Computed values

| compound | space group | case | theory | remark | result |
|---|---|---|---|---|---|
| ScNiCuSn | F-43m | - | r²SCAN | - | distance between the nearest nickel and tin atoms 2.72 Å; distance between the nearest scandium and copper atoms 2.72 Å; distance between the nearest scandium and nickel atoms 2.72 Å |
| gallium orthoniobate | P1 | P1 ordered phase, 62% dissimilar pairs | r²SCAN | - | mass density 5.001 g/cm^3; nearest-neighbor distance averaged over all atoms 1.875 Å; cell length a 6.497 Å; unit-cell edge length b 7.480 Å; unit-cell edge length c 7.708 Å |
| CaVSi2O6 | C2/c | at 600 K | r²SCAN+U | - | phonon frequency below which 50% of the heat is carried for a grain size of 100 nm 118 cm-1; phonon frequency below which 90% of the heat is carried for a grain size of 100 nm 449 cm-1 |
| CoIr | C2/m | - | r²SCAN | - | mean interband ε″ (800–2500 nm) 47 |
| W2SnSe5Te | Cm | - | LDA | doubtful: it includes the strain energy of another functional's geometry | ΔHf -0.26 eV per atom |
| TaNbCu2Al2 | Amm2 | neutral Cu-on-Al antisite (next to 2 Al, 4 Cu, 3 Nb and 3 Ta), 36-atom cell | r²SCAN | - | N(E) within ~0.4 eV of EF 0.701 states/eV per atom |
| Pt2AgZn | P4/mmm | pressure: 6 GPa | HSE | - | lowest Γ-point phonon frequency excluding acoustic modes (imaginary reported as negative) 77.14 cm-1 |
| Mg2CuInSe4 | Cm | - | r²SCAN+rVV10 | - | volume per atom 25.1 Å³ per atom |
| In6GaBi2 | C2/m | - | r²SCAN+rVV10 | - | unscreened Drude plasma energy 6.09 eV; minimum unscreened plasma energy over polarizations 5.21 eV; energy of the lowest plasmon mode 11.61 eV; LSPR quality factor −ε′/ε″ (λ = 633 nm) 1.3; solar absorptivity of the opaque material 17 %; luminous transmittance T_lum for a 10 nm thin film 13 % |
| Pd5AuAs | P4/mmm | Pt_Pd defect (11-fold site), 1 out of 20 | HSE | - | substitutional energy 0.24 eV |
| LaMnSiO5 | C2/c | - | r²SCAN | not an altermagnet | degree of spin polarisation of a current flowing in the best direction 0.00 %; largest altermagnetic splitting between spin-up and spin-down bands 0.00 eV; average altermagnetic spin splitting 0.000 eV |
| Co2SbTe3 | Pm | - | r²SCAN | - | theoretical band-gap energy 0.00 eV |